First-principles data

Ir₂HfSi in Cmcm
functional: DFT-r2SCAN
remark: the crystal is unstable
energy released upon reaction with solid Ni: 0.45 eV per Ni atom